First-principles data

Compound	Space group	Theory	Result
HfSc$_2$PbO$_6$	P4/mmm, no. 123	DFT-PBE	unit cell volume 128.3 Å³; number of formula units Z 1; volume per atom 12.83 Å³
Sb$_2$POI	P4/nmm, no. 129	DFT-PBEsol	volume of the unit cell (10 atoms) 255.3 Å³; volume per atom 25.53 Å³
In$_3$NAs$_2$	Imm2, no. 44	PET-OMAD-S+D3(BJ) (machine-learned potential)	conventional cell volume (12 atoms) 271.1 Å³
BaTiB$_2$O$_6$	R-3c, no. 167	r²SCAN+rVV10	unit cell volume (hexagonal axes) 711.6 Å³; number of atoms in the cell 60; volume per atom 11.86 Å³
Cd$_4$GeS$_6$	Cc, no. 9	DFT-HSE06	volume of the unit cell 1062 Å³; number of formula units Z 4; volume per atom 24.14 Å³
TaAs$_2$	I4/mmm, no. 139	DFT-PBE	conventional cell volume (Z = 2) 101.6 Å³
K$_2$RbBO$_3$	Pmmn, no. 59	DFT-r2SCAN	unit cell volume 381.6 Å³; number of formula units Z 2; volume per atom 27.26 Å³
Ir$_4$ZrHf$_3$Sb$_4$	P-42m, no. 111	DFT-HSE06	cell volume V 254.8 Å³; number of formula units Z 1
AlAsO4	P-62c	r²SCAN+rVV10	volume of the unit cell 519.1 Å³; number of formula units Z 6
Si$_3$GeO$_8$	P3m1, no. 156	SevenNet-0 (machine-learned potential)	cell volume V (12 atoms) 218.2 Å³
Na2TlGdO4	Fmmm	DFT-r2SCAN	volume of the conventional unit cell 881.9 Å³; number of atoms in the cell 64
Pt$_2$NiFe	P-1, no. 2	DFT-PBEsol	volume of the conventional unit cell 105.5 Å³; number of atoms in the cell 8
GeSSe	P3m1, no. 156	DFT (LDA)	cell volume V (Z = 1) 60.05 Å³; volume per atom 20.02 Å³
ZrTi2NbN4	R3m	DFT-PBEsol	unit cell volume (hexagonal axes) 245.2 Å³; number of formula units Z 3; volume per atom 10.22 Å³
L12 PdNi3	Pm-3m	MEAM (force field)	unit cell volume 48.41 Å³; number of atoms in the cell 4
YCa$_2$NaCl$_8$	P2/m, no. 10	r²SCAN+rVV10	unit cell volume 324.5 Å³; number of atoms in the cell 12; volume per atom 27.04 Å³